Formula	Symmetry	Method	Computed DD-RSH-CAM band gap [eV]
UTeO6	R-3, rhombohedral	DD-RSH-CAM	4.55